Computed values

DFT-r2SCAN predicts that TiNbCu (P2₁/m, No. 11) has a net magnetization of 0.12 T and a spin polarization at EF of 12 %.
DFT-r2SCAN predicts that Ti₃In (Pm3̄n, No. 223) (remark: the magnetic order is undecided) has a magnetic moment of 0.00 μB/atom.
DFT-r2SCAN predicts that YSc₄Ru₅ (P4/mmm, No. 123) has an interband ε2 at 0.5 eV of 29, an interband ε2 at 0.75 eV of 13, an interband ε2 at 1 eV of 5.6, an interband ε2 at 1.25 eV of 4.3, an interband ε2 at 1.5 eV of 5.6 and an interband ε2 at 2 eV of 9.3.
DFT-r2SCAN predicts that L21 ScPt₂Sn has a density ρ of 12.98 g/cm^3, an energy above the convex hull of competing phases of 97 meV per atom, an atomization energy per atom of 5.59 eV atom⁻¹ and a density of states at the Fermi level of 0.47 per eV per atom.
DFT-r2SCAN predicts that Y₂IrSe (R3̄m, No. 166) has a R(450 nm) of 30 %, a R(550 nm) of 43 %, a R(633 nm) of 44 % and a R(650 nm) of 44 %.
r2SCAN+rVV10 gives magnesium thiochromite (MgCr₂S₄) (Fd3̄m, No. 227) a G-modulus of 35 GPa and a modulus of elasticity in tension of 93 GPa.
DFT-r2SCAN predicts that Cs₂TiBr₄Cl₂ (I4/mmm, No. 139) (on the lattice of Rb2TiBr4Cl2) has a softest optical mode frequency at q = 0 (negative if unstable) of 35.66 1/cm, a mean electronic dielectric constant ε∞ of 3.655 and a static refractive index n(0) averaged over directions of 1.912.
r2SCAN+rVV10 gives Sr₂OTe (P4/nmm, No. 129) (at 300 K) a lattice thermal conductivity along the a axis of 5.2 W/mK, a lattice thermal conductivity along [010] of 5.2 W/mK and a lattice thermal conductivity along the c axis of 3.4 W/mK.
DFT-r2SCAN gives the 119Sn Mössbauer parameters of CrSnO(BO₃) (Pnma, No. 62) a Sn isomer shift δ (vs. CaSnO₃ or SnO₂) of 3.04 mm/s, a QS(Sn) of 1.54 mm/s, a main component Vzz of the EFG tensor at Sn of -18.2 ×10²¹ V/m² and an EFG asymmetry parameter η at the Sn site of 0.32.
DFT-r2SCAN predicts that RbKGa₂F₈ (I4̄, No. 82) has an electron effective mass in the ab plane of 0.65 m₀ and an effective mass of electrons along the crystallographic c axis of 0.63 m₀.
r2SCAN with HSE06's shift predicts that amorphous Ge17In11Te46Se26 (remark: a learned potential made the glass) has a refractive index at 1550 nm of 3.721.
r2SCAN+rVV10 gives InGaAs₂(100) [P4̄m2] [zincblende (110)]/SrP(101̄0) [P6̄2m] a work of separation (WoS) of 1.03 J/m², a shortest interfacial contact distance of 2.42 Å and a dipole potential step across the interface of 1.81 eV.